Computed values

When hole transport in SrYCuTe₂S in No. 63 is calculated with r2SCAN + spin-orbit coupling (remark: The undoped crystal's own electrons and holes change the coefficient by 10 μV/K or more up to 10¹⁸ per cm³ at 900 K, and the second set's often at heavier doping and lower temperature too. Those values hang on the gap, and on giving electrons and holes the same relaxation time. r2SCAN usually makes a gap too narrow. HSE06 gives these bands a gap of 1.04 eV), the (S²σ/τ)_max at T = 300 K subject to abs(S) ≥ 100 μV/K is 6.5 ×10¹⁰ W/(m K² s). When Na₂PbNpCl₈ in No. 10 is calculated with r2SCAN+U, the energy above the hull (EAH) is 42 meV/atom and the density ρ is 3.61 g/cm3. We ran r²SCAN on Ta₅S₈ in No. 194 and found that its average QTAIM atomic volume of Ta is 13.3 Å^3 and its average QTAIM atomic volume of S is 21.6 Å^3. We ran HSE on ordered Hf₀.₅Ti₀.₅GeO₄ in No. 82 (at p = 4 GPa) and found that its calculated energy gap is 4.38 eV.